DFT results

SevenNet-l3i5+D3(BJ) (machine-learned potential) run on Ag1 O2 Sc1 in R3m finished: cell volume V (hexagonal axes, Z = 3) = 158.8 Å³, volume per atom = 13.23 Å³
r2SCAN+SOC run on Pt4AlGa3Ge4 in P-43m finished: volume of the conventional unit cell (12 atoms) = 210.3 Å³
HSE03 run on Ag2 Cu1 Mg1 in Pmm2 finished: conventional cell volume = 66.56 Å³, number of formula units Z = 1, volume per atom = 16.64 Å³
PBE run on As3 Ga4 In2 P3 in Cm finished: unit cell volume = 575.4 Å³, number of formula units Z = 2
BLYP+D3(BJ) run on zincblende CdSe finished: unit-cell volume (Z = 4) = 230.2 Å³, volume per atom = 28.77 Å³
r2SCAN run on Cs1 F6 Rh1 Zn1 in Imma finished: unit cell volume (36 atoms) = 569.5 Å³, volume per atom = 15.82 Å³
MS-PBEl run on SnZrSi2O7 in C2 finished: conventional cell volume = 288.1 Å³, number of atoms in the cell = 22
PET-OMat-S (machine-learned potential) run on C4 Mo1 Si2 Ta1 in P3m1 finished: unit cell volume = 192.2 Å³, number of formula units Z = 2